With DFT-r2SCAN, we obtain for Cu2MgY3 (space group P4/mmm) a resistivity times mean free path along worst axis of 22.0 ×10⁻¹⁶ Ω m².

Calculations on FeMnP2Zr (space group I-4m2) with DFT-r2SCAN yield a resistivity times mean free path along worst axis of 15.5 ×10⁻¹⁶ Ω m².